Formula & Space group & Method & Result \\
\hline
FeRuS2 & P-4m2 & r²SCAN+rVV10 & exfoliation energy (E$_{exf}$) 25.9 meV/Å²; energy per atom required to isolate a layer from the bulk 92 meV atom⁻¹; work function W of the 2D sheet 4.57 eV; vertical distance between the top and bottom atoms of a layer 2.56 angstrom; single-layer strain on separation from the parent crystal -0.6 % \\
palladium telluride Pd$_3$Te$_4$ & P$\bar{3}$m1 & r²SCAN+rVV10 & exfoliation energy (E$_{exf}$) 53.4 meV/Å²; exfoliation energy excluding the vdW contribution 30.1 meV/Å² \\
Sn2GeI6 & P-31m & r²SCAN+rVV10 & exfoliation energy (E$_{exf}$) 12.2 meV/Å²; energy per atom required to isolate a layer from the bulk 68 meV atom⁻¹; ionization potential (IP) of the isolated layer 5.94 eV \\
C$_6$H$_3$Ag$_2$ClO$_4$S & P2$_1$/c & r²SCAN+rVV10 & exfoliation energy (E$_{exf}$) 14.9 meV/Å²; energy per atom required to isolate a layer from the bulk 15 meV atom⁻¹; ionization potential (IP) of the isolated layer 5.76 eV; electron affinity of an isolated layer 3.63 eV \\
Pu$_3$BrCl$_7$ & P3m1 & r²SCAN+rVV10 & exfoliation energy (E$_{exf}$) 9.0 meV/Å²; energy per atom required to isolate a layer from the bulk 51 meV atom⁻¹; electrostatic potential step across the monolayer 0.04 eV; net magnetic moment of the monolayer 16 μB per formula unit \\
silver cadmium chloride Ag$_3$CdCl$_8$ & C2/m & r²SCAN+rVV10 & exfoliation energy (E$_{exf}$) 14.0 meV/Å²; energy per atom required to isolate a layer from the bulk 59 meV atom⁻¹; work function W of the 2D sheet 7.10 eV; net magnetic moment of the monolayer 2.89 μB per formula unit; vertical distance between the top and bottom atoms of a layer 2.97 angstrom \\
AsP & P-3m1 & r²SCAN+rVV10 & exfoliation energy (E$_{exf}$) 15.6 meV/Å²; energy per atom required to isolate a layer from the bulk 80 meV atom⁻¹; electrostatic potential step across the monolayer 0.47 eV; vertical distance between the top and bottom atoms of a layer 1.30 angstrom \\
niobium tungsten selenide Nb$_2$WSe$_6$ & C2/m & r²SCAN+rVV10 & exfoliation energy (E$_{exf}$) 23.4 meV/Å²; energy per atom required to isolate a layer from the bulk 80 meV atom⁻¹; exfoliation energy relative to a lower-energy bulk stacking 24.7 meV/Å²; single-layer electronic density of states at the Fermi energy 0.29 per eV per atom; band overlap energy of an isolated layer 0.08 eV \\
TlInGe$_2$Cl$_8$ & P$\bar{1}$ & r²SCAN+rVV10 & exfoliation energy (E$_{exf}$) 16.0 meV/Å²; energy per atom required to isolate a layer from the bulk 70 meV atom⁻¹; ionization potential (IP) of the isolated layer 6.74 eV \\
Nb2CSb2 & R-3m & r²SCAN+rVV10 & exfoliation energy (E$_{exf}$) 23.4 meV/Å²; energy per atom required to isolate a layer from the bulk 43 meV atom⁻¹; exfoliation energy relative to a lower-energy bulk stacking 28.2 meV/Å²; single-layer electronic density of states at the Fermi energy 0.42 per eV per atom; work function W of the 2D sheet 4.76 eV \\
LaHCl$_2$ & P6$_3$/mmc & r²SCAN+rVV10 & exfoliation energy (E$_{exf}$) 11.7 meV/Å²; energy per atom required to isolate a layer from the bulk 41 meV atom⁻¹; ionization potential (IP) of the isolated layer 7.92 eV; electron affinity of an isolated layer 3.19 eV \\
neptunium triiodide & Cmcm & r²SCAN+rVV10 & exfoliation energy (E$_{exf}$) 14.8 meV/Å²; energy per atom required to isolate a layer from the bulk 80 meV atom⁻¹; ionization potential (IP) of the isolated layer 5.67 eV; electron affinity of an isolated layer 4.03 eV \\
GaGe$_2$Si$_{15}$Te$_2$ & C2/m & r²SCAN+D4 & exfoliation energy (E$_{exf}$) 15.3 meV/Å² \\
Cu$_2$GeF$_8$ & C2/m & r²SCAN+rVV10 & exfoliation energy (E$_{exf}$) 21.8 meV/Å²; energy per atom required to isolate a layer from the bulk 71 meV atom⁻¹; exfoliation energy of the unrelaxed monolayer 26.3 meV/Å²; ionization potential (IP) of the isolated layer 8.12 eV \\
ordered Zr$_{0.5}$Ti$_{0.5}$Te$_2$ & C2/m & r²SCAN+rVV10 & exfoliation energy (E$_{exf}$) 21.9 meV/Å²; energy per atom required to isolate a layer from the bulk 96 meV atom⁻¹; exfoliation energy relative to a lower-energy bulk stacking 22.1 meV/Å²; single-layer electronic density of states at the Fermi energy 0.35 per eV per atom; work function W of the 2D sheet 4.98 eV \\
BiSb$_2$Se$_2$ & C2/m & r²SCAN+D4 & exfoliation energy (E$_{exf}$) 25.2 meV/Å² \\